Calculated properties

TaScO3S [C2/m] was studied in r²SCAN+rVV10, where its mass per unit volume equals 6.28 g/cm³, its E_hull (compound itself excluded from the hull) equals 66 meV per atom and its cohesive energy equals 7.00 eV per atom.
CuMg2N [Cmcm] was studied in r2SCAN, where its average Bader volume of Mg equals 5.6 Å3, its average Bader volume of Cu equals 22.8 Å3 and its average Bader volume of N equals 20.0 Å3.
Within r2SCAN, InTlK2Te4 [I-42m] is found to have a r2SCAN band gap before spin-orbit correction of 0.65 eV.
AlGeP [P3m1] was studied in r2SCAN (remark: signs depend on the cell's orientation), where its electrooptic constant r33 equals 0.88 pm/V, its electrooptic constant r13 equals -0.37 pm/V, its electrooptic constant r51 equals -0.27 pm/V and its electrooptic constant r22 equals 0.04 pm/V.